DFT-r2SCAN gives CrV3Ti2 (space group R-3m) a magnetisation of 0.27 T and a spin polarisation at Fermi level of -63 %.
DFT-r2SCAN predicts that SnEuSbO6 (space group P312) has a magnetisation of 0.57 T.